Within r2SCAN+rVV10, monoclinic C14H10Au2CuN6 (space group #14) is found to have a formation energy of 0.14 eV/atom.
Within PBEsol, cubic intermetallic Nb4Pt4In3Ga (space group #215) is found to have a volume of 19.4 Å^3/atom.
Within r2SCAN+rVV10 with dielectric-dependent hybrid r2SCAN band edges, cubic InP(110) deposited on cubic GaSb(110) (remark: this method missed its lab check) is found to have a conduction band offset ΔEc (positive if lower in GaSb) of -0.13 eV.
Within HSE06, Hg2SnGeAs4 (space group I-4) is found to have a calculated VBM–CBM gap of 0.00 eV.
Within r2SCAN, LaCo2Al3 (space group Cmcm) is found to have a max. atomic-sphere spin moment ms of 1.26 μB.
Electrons as charge carriers in orthorhombic ordered BaSe0.25S0.75 (space group #65) was studied in r2SCAN + SOC, where its (S²σ/τ)_max at T = 300 K equals 11 ×10¹⁰ W/(m K² s), its (S²σ/τ)_max at T = 600 K equals 29 ×10¹⁰ W/(m K² s) and its (S²σ/τ)_max at T = 900 K equals 53 ×10¹⁰ W/(m K² s).
Within r2SCAN+rVV10 with HSE06 band edges, S on the Se site in orthorhombic Ag2SnSeS2 (space group #36) (at the allowed chemical potentials that minimize its formation energy) is found to have a defect formation energy at mid-gap of 0.06 eV.
Within r2SCAN, FeCo2Ga on 6H-SiC(0001) is found to have a specific interface energy γi of 3.37 J/m^2.